{"formula": "NiPtCu6", "sg": "#107", "case": "SL with (m, n) = (1, 1)", "xc": "EAM (force field)", "shear modulus (VRH average) [GPa]": 59.62, "Young's modulus (Voigt–Reuss–Hill average) [GPa]": 157.4, "maximum zone-centre vibrational frequency of the computational cell [cm^-1]": 286.3, "polycrystalline Poisson's ratio ν (Hill average)": 0.320, "polycrystalline longitudinal sound velocity [km/s]": 4.460, "aggregate shear-wave velocity VS [km/s]": 2.293}
{"formula": "Ca5Ge3", "sg": "#140", "xc": "r²SCAN + SOC", "remark": "The undoped crystal's own electrons and holes change the coefficient by 10 μV/K or more up to 10²¹ per cm³ at 300 K, up to 10²¹ at 600 K and up to 10²¹ at 900 K, and the second set's often at heavier doping and lower temperature too. Those values, of which some even have their sign reversed, hang on the overlap, and on giving electrons and holes the same relaxation time. r2SCAN can close a real gap. HSE06 gives these bands no gap", "intrinsic S at 300 K [μV K⁻¹]": -7, "intrinsic S at 600 K [μV K⁻¹]": -31, "intrinsic S at 900 K [μV K⁻¹]": -45}
{"formula": "Al4SnSb2Se", "sg": "I-42m", "case": "on the lattice of Ga4SnSb2Se", "xc": "r2SCAN", "avg. NN distance rNN [angstrom]": 2.598, "avg. NN distance at the Al site (4 neighbors) [angstrom]": 2.627}
{"formula": "hafnium dibromide", "sg": "#194", "xc": "HSE06+D3", "volume [Å3/atom]": 23}